DFT results

Crystal & Symmetry & Method & Result \\
\hline
Re2TcB & Cmcm & DFT-r2SCAN & cell volume V 195.5 Å³; number of formula units Z 4 \\
La3V2N6 & I4/mmm & DFT-r2SCAN & volume of the conventional unit cell (22 atoms) 304.3 Å³ \\
CaYAu2Ge2 & P-3m1 & PET-OMat-S (machine-learned potential) & conventional cell volume 133.0 Å³; number of formula units Z 1; volume per atom 22.17 Å³ \\
ZnHfO3 & R-3c & DFT-r2SCAN & unit cell volume (hexagonal axes) 351.2 Å³; number of formula units Z 6 \\
Ti3Pt3Ge2Si & C222 & PET-MAD-S 1.6+D3(BJ) (machine-learned potential) & unit cell volume 613.2 Å³; number of formula units Z 4; volume per atom 17.03 Å³ \\
Ti6CuTe2 & P-62m & SevenNet-0 (machine-learned potential) & unit-cell volume 160.8 Å³; number of atoms in the cell 9 \\
TiSe2O6 & P21/c & DFT-PBE & unit-cell volume (Z = 2) 272.3 Å³ \\
Ca2Ag3Sn5 & Cmc21 & DFT-r2SCAN & unit cell volume (40 atoms) 985.2 Å³ \\